Q: What does PBEsol give for B3 beryllium sulfide (ε_biax = -0.75% in the (111) plane)?
A: The hole conductivity effective mass (directional harmonic mean) is 0.457 m0, the strain energy E_s is 1.209 meV atom⁻¹ and the mean biaxial stress (tension positive) is -1.787 GPa.

Task: estimate the TASK result for Al5PSb4 [I-4, tetragonal] (P = 1.5 GPa).
Answer: hole conductivity effective mass (directional harmonic mean) 0.293 m0

Q: What does MS-B86bl give for InGa2AsP2 [I-4m2]?
A: The hole conductivity effective mass (directional harmonic mean) is 0.149 m0.

Task: estimate the PBEsol result for BaSr3O4 [Pm-3m].
Answer: hole conductivity effective mass (directional harmonic mean) 0.842 m0

Q: What does r2SCAN+D3(BJ) give for Bi3SbTe4I4 [P3m1]?
A: The hole conductivity effective mass (directional harmonic mean) is 0.839 m0, the highest Γ-point phonon frequency of the simulation cell is 162.6 cm⁻¹ and the BiTeI–SbTeI mixing energy (P3m1 endmembers as reference) is -0.629 meV atom⁻¹.

Task: estimate the r2SCAN+rVV10 result for Mo2W2SSe7 [P3m1, trigonal].
Answer: hole conductivity effective mass (directional harmonic mean) 1.152 m0

Task: estimate the BLYP result for Cs4H4S2TeSe [Cm, monoclinic] (remark: doubtful).
Answer: hole conductivity effective mass (directional harmonic mean) 1.084 m0

Q: What does PBEsol give for Bi2MgO4 [C2/m, monoclinic]?
A: The hole conductivity effective mass (directional harmonic mean) is 0.891 m0.

Q: What does r²SCAN give for Cd7Se3Te4 [R3m, rhombohedral]?
A: The hole conductivity effective mass (directional harmonic mean) is 0.262 m0.

Q: What does PBEsol give for cubic BTO (ε_biax = -0.8% in the (001) plane) (remark: doubtful)?
A: The hole conductivity effective mass (directional harmonic mean) is 1.145 m0.

Task: estimate the r²SCAN result for ZrMg2O4 [C2/m, monoclinic].
Answer: hole conductivity effective mass (directional harmonic mean) 0.995 m0

Q: What does MS2 give for MnLi2SiSe4 [I-42m, tetragonal] (ε_biax = +0.75% in the (001) plane) (remark: doubtful)?
A: The hole conductivity effective mass (directional harmonic mean) is 1.727 m0.